{"compound": "CuFrTe3Se", "space_group": "P2_12_12_1", "method": "r2SCAN+rVV10", "cell volume V (24 atoms) [Å³]": 826.1}
{"compound": "SnZn2SiP4", "space_group": "I-4", "method": "r2SCAN", "cell volume V [Å³]": 331.2, "number of formula units Z": 2}
{"compound": "Sn2PbSeTe2", "space_group": "P3m1", "method": "PBE", "cell volume V (Z = 1) [Å³]": 190.6, "volume per atom [Å³]": 31.77}
{"compound": "Ba2PtCuSb2", "space_group": "P-6m2", "method": "PBEsol", "cell volume V (6 atoms) [Å³]": 171.3}
{"compound": "AlSb", "space_group": "F-43m", "method": "r2SCAN0", "cell volume V (Z = 4) [Å³]": 232.2}
{"compound": "BiRhZr", "space_group": "F-43m", "method": "vdW-DF3-opt1", "cell volume V [Å³]": 260.6, "number of atoms in the cell": 12, "volume per atom [Å³]": 21.72}
{"compound": "RuYB2", "space_group": "Pnma", "method": "r2SCAN", "cell volume V [Å³]": 198.9, "number of atoms in the cell": 16}
{"compound": "NiPtAu2", "space_group": "P-6m2", "method": "LDA", "cell volume V (Z = 1) [Å³]": 58.95, "volume per atom [Å³]": 14.74}